Calculated properties

r²SCAN+rVV10 run on HgTcO4Cl (C2/m) finished: electron effective mass at 7° from the a axis = 2.0 m_0, electron mass 7° off the ab-plane normal = 4.8 m_0, effective electron mass in the b direction = 6.9 m_0
DFT (r2SCAN) run on Pd3Sn2Se2 (R-3m) finished: R at λ = 450 nm = 48 %, R at λ = 550 nm = 51 %, R at λ = 633 nm = 55 %, R at λ = 650 nm = 54 %
DFT (r2SCAN) run on CdPd2Cu (Fm-3m) (remark: without LO-TO splitting) finished: highest phonon wavenumber at q = 0 (without LO–TO splitting) = 192 cm-1
DFT (LDA) run on CrAu3 (I4/mmm, No. 139) finished: cell volume per atom = 16 Å³ per atom